First-principles data

Formula  Symmetry  Theory  Remark  Highest phonon wavenumber at q = 0 (without LO–TO splitting) [cm⁻¹]
trigonal TiVCN  P3m1  DFT (PBEsol)  without LO-TO splitting  751